Computed values

When Hf3 Si1 (No. 223) is calculated with r2SCAN meta-GGA, the unscreened free-electron (Drude) plasma energy is 4.33 eV, the lowest-energy plasmon is 17.03 eV, the plasmonic quality factor −ε$_{1}$/ε$_{2}$ at 633 nm is 0.15, the percentage of solar radiation absorbed by an opaque slab is 38 %, the T$_{vis}$ of a 10 nm film is 23 % and the ⟨ε$_{2}$^inter⟩ (800–2500 nm) is 45. We ran r2SCAN meta-GGA on Ge1 Ru1 Tb1 (No. 62) and found that its unscreened free-electron (Drude) plasma energy is 2.88 eV, its minimum unscreened plasma energy over polarizations is 2.07 eV, its lowest-energy plasmon is 16.72 eV, its percentage of solar radiation absorbed by an opaque slab is 49 %, its T$_{vis}$ of a 10 nm film is 29 % and its hyperbolic window width is 0.00 eV. When Ti2Zn2Al7 (C2/m) is calculated with r2SCAN meta-GGA, the unscreened free-electron (Drude) plasma energy is 4.25 eV, the minimum unscreened plasma energy over polarizations is 3.04 eV, the lowest-energy plasmon is 15.88 eV, the percentage of solar radiation absorbed by an opaque slab is 40 %, the T$_{vis}$ of a 10 nm film is 18 % and the hyperbolic window width is 0.00 eV. We ran r2SCAN meta-GGA on Ag1 Au3 Zr4 (No. 99) and found that its unscreened free-electron (Drude) plasma energy is 3.99 eV, its minimum unscreened plasma energy over polarizations is 3.67 eV, its lowest-energy plasmon is 13.32 eV, its percentage of solar radiation absorbed by an opaque slab is 45 %, its T$_{vis}$ of a 10 nm film is 17 % and its hyperbolic window width is 0.00 eV.